First-principles data

1. ordered Zr2Te2.5S0.5 (space group C2/m): PET-MAD-S 1.6 (machine-learned potential) cell volume V (20 atoms) 540.5 Å³, volume per atom 27.02 Å³
2. TlGeSbBr6 (space group P312): vdW-DF2 (remark: doubtful: it relaxed to a cell whose proportions differ from the given one's by over 8%) cell volume V 336.1 Å³, number of atoms in the cell 9
3. CaLaPS (space group R-3m): PET-MAD-S 1.6 (machine-learned potential) cell volume V (hexagonal axes, 24 atoms) 657.6 Å³, volume per atom 27.40 Å³
4. AlInO3 (space group Cm): revPBE cell volume V (Z = 4) 241.8 Å³
5. Zn4Ca3Si2 (space group C2/m): r²SCAN cell volume V 378.2 Å³, number of formula units Z 2
6. Zn6HgPbS8 (space group P3m1): PET-MAD-S 1.6 (machine-learned potential) cell volume V (16 atoms) 348.5 Å³
7. rock salt lanthanum arsenide: revPBE cell volume V 241.9 Å³, number of formula units Z 4
8. zinc blende vanadium arsenide: r²SCAN+rVV10 cell volume V 181.0 Å³, number of atoms in the cell 8